Simulation summary

## Ba5SeS3Te (space group Cm)
r2SCAN meta-GGA results
theoretical smallest direct gap: 2.288 eV